Calculated properties

r²SCAN with HSE06 band edges gives Ti on Al's site in Al2Si2O7 in C2/c a zero phonon line (hole capture at charge 0) of 3.67 eV, a relaxation energy (hole capture at charge 0) of 1.10 eV, a mean phonon energy (hole capture at charge 0) of 97 meV, a lower bound on the Huang Rhys factor (hole capture at charge 0) of 11.3, a classical barrier to nonradiative capture (hole capture at charge 0) of 1.49 eV and an emission peak if radiative (hole capture at charge 0) of 2.57 eV.
r²SCAN shifted to the HSE06 gap predicts that Na3Sr2OsO6 in C2/m has a refractive index at long wavelengths of 1.92, an electronic permittivity of 3.67, a refractive index at 589 nm of 1.98, a birefringence at long wavelengths of 0.043, a birefringence at 589 nm of 0.039 and a Abbe number of 16.